Q: What does r²SCAN+rVV10 give for Ba12Pd5Cu (space group C2/m)?
A: The N(EF) is 0.59 per eV per atom.

Task: estimate the r2SCAN meta-GGA result for La2Ni3RuGa4 (space group P-4m2).
Answer: N(EF) 0.54 per eV per atom

Q: What does r2SCAN meta-GGA give for LaPd4Cu (space group Cmmm)?
A: The N(EF) is 0.41 per eV per atom.

Task: estimate the r2SCAN meta-GGA result for La2PdPt3In2 (space group P3m1).
Answer: N(EF) 0.47 per eV per atom